Task: estimate the GGA-PBEsol result for Lu4Sc2CoO12 in P1.
Answer: magnetic moment 0.16 μB/atom

Task: estimate the r2SCAN+U result for the strontium iron fluoride Sr2FeF6 in P21/c.
Answer: magnetic moment 0.44 μB/atom

Q: What does r²SCAN give for manganese silicon nitride in Pna21?
A: The magnetic moment is 0.00 μB/atom.

Q: What does r²SCAN give for the rubidium gadolinium fluoride Rb3GdF6 in C2/m?
A: The magnetic moment is 0.70 μB/atom.

Q: What does r²SCAN give for Sr4PdZn intermetallic in C2/c?
A: The magnetic moment is 0.07 μB/atom.

Task: estimate the PBE+D3 result for C40 VSi2 in P6422.
Answer: magnetic moment 0.00 μB/atom

Task: estimate the r2SCAN+U result for Bi2NiTiO6 in R3.
Answer: magnetic moment 0.00 μB/atom

Q: What does r²SCAN give for CrPt7 intermetallic in I4/mmm (ε_[001] = -1.5%, uniaxial) (remark: doubtful)?
A: The magnetic moment is 0.37 μB/atom.

Q: What does r2SCAN+U give for Lu16Cu15VO48 in P1 (remark: the magnetic order is undecided)?
A: The magnetic moment is 0.00 μB/atom.

Q: What does r2SCAN+rVV10 give for the lanthanum nitride La6N5 in R-3m?
A: The magnetic moment is 0.00 μB/atom.

Q: What does GGA-PBEsol give for NbSbO5 in Cc?
A: The magnetic moment is 0.00 μB/atom.

Task: estimate the vdW-DF-cx result for Fe4Pt3Ni intermetallic in I4/mmm.
Answer: magnetic moment 1.62 μB/atom

Q: What does r2SCAN+rVV10 give for the lithium thallium uranium selenide LiTl3U3Se8 in R-3m?
A: The magnetic moment is 0.00 μB/atom.

Q: What does HSE give for the tantalum tungsten vanadium telluride Ta2WVTe8 in P3m1 (biaxial ε_∥ = +0.8%, (0001) plane) (remark: doubtful: the k-mesh, or the interpolation on it, may be too coarse)?
A: The magnetic moment is 0.17 μB/atom.

Q: What does r²SCAN give for Y3Sc2 in R-3m?
A: The magnetic moment is 0.00 μB/atom.

Q: What does r²SCAN give for Ca5MnPb3 in P63/mcm?
A: The magnetic moment is 0.00 μB/atom.

Q: What does r2SCAN+rVV10 give for ordered CdTe0.25Se0.75 in P-43m?
A: The magnetic moment is 0.00 μB/atom.

Task: estimate the r²SCAN result for Ag3OF2 in C2/m.
Answer: magnetic moment 0.00 μB/atom

Task: estimate the optPBE-vdW result for W8CoNi intermetallic in P4/n (2/2 superlattice).
Answer: magnetic moment 0.16 μB/atom

Q: What does r2SCAN+rVV10 give for a (10-10)-oriented surface of manganese platinum fluoride MnPtF6 in R-3 (6.0-Å-thick slab) (remark: not the ground state)?
A: The magnetic moment is 0.56 μB/atom.

Q: What does r²SCAN give for Y2ZrZn6 intermetallic in P6/mmm?
A: The magnetic moment is 0.08 μB/atom.

Task: estimate the r2SCAN+rVV10 result for the thallium uranium zirconium selenide Tl2U2ZrSe6 in C2/m.
Answer: magnetic moment 0.55 μB/atom

Q: What does r²SCAN give for ordered In0.625Ga0.375N in P-4?
A: The magnetic moment is 0.00 μB/atom.

Q: What does r2SCAN+rVV10 give for MoAt3 in P63/mcm?
A: The magnetic moment is 0.00 μB/atom.

Q: What does r²SCAN give for Hf6Ge in P1?
A: The magnetic moment is 0.00 μB/atom.

Q: What does HSE give for the strontium vanadium oxide Sr2VO3 in C2/m?
A: The magnetic moment is 0.00 μB/atom.

Task: estimate the r2SCAN+rVV10 result for the palladium vanadium telluride PdVTe4 in Cm.
Answer: magnetic moment 0.00 μB/atom

Q: What does r²SCAN give for FeSr2O2F2 in I4/mmm (ε = -3.6% along [110], all other strain components zero)?
A: The magnetic moment is 0.53 μB/atom.

Q: What does r²SCAN give for ordered Ba0.5Sr0.5RuO4 in R-3?
A: The magnetic moment is 0.00 μB/atom.

Task: estimate the r²SCAN result for ScHf3N2 in P-3m1.
Answer: magnetic moment 0.00 μB/atom

Q: What does r2SCAN+U give for the calcium molybdenum fluoride CaMoF5 in C2/c?
A: The magnetic moment is 0.43 μB/atom.

Q: What does r2SCAN+rVV10 give for Sr6P2NS in P21/c?
A: The magnetic moment is 0.10 μB/atom.